Computed values

At the DFT-r2SCAN level, Au3Ca8As2 [Cmmm] shows a mean interband ε2 from 800 to 2500 nm of 21.

According to DFT-r2SCAN, Zn2Na2Si2O7 [Ama2] has a shear modulus of 41.1 GPa, a Young's modulus of 103 GPa, a Poisson ratio of 0.26, a density of 3.59 g/cm³, a hydrostatic bulk modulus of 68.7 GPa and a universal anisotropy index of 0.41.

At the DFT-r2SCAN level, IrRh2W [Cmcm] shows an absorption of a small sphere in water (400 to 700 nm) of 5.5 μm²/μm³ and an absorption of a small sphere in water (700 to 1350 nm) of 3.1 μm²/μm³.

At the DFT-r2SCAN level, cubic TiRb2F6 shows a bulk over shear modulus of 2.42, a longitudinal sound speed of 2.93 km/s, a transverse sound speed of 1.51 km/s, a mean sound speed of 1.69 km/s, a Debye temperature of 194 K and a minimum lattice thermal conductivity of 0.49 W/(m K).

According to DFT-r2SCAN, Ni3Ca2Ge [P63/mmc] has an interband ε2 (3 eV) of 9.7 and an interband ε2 (5 eV) of 5.4.

At the DFT-r2SCAN level, Cr3InMg2S8 [R-3m] shows a highest phonon frequency of 406 cm-1, a highest longitudinal phonon frequency at gamma of 395 cm-1, a mean phonon frequency of 243 cm-1, a Debye temperature of the mean phonon frequency of 467 K, a widest phonon gap of 7 cm-1 and a zero point energy of 45.2 meV/atom.

At the r2SCAN+rVV10 level, Rb2Se(111) on a Nb2O5(100) substrate shows a work of separation of 0.34 J/m², a shortest distance across of 2.96 Å and an interface dipole of -1.78 eV.

According to DFT-r2SCAN, AlSeO4F [C2/c] (at 600 kelvin) has a frequency below which heat is carried (50%) of 97 cm-1 and a frequency below which heat is carried (90%) of 391 cm-1.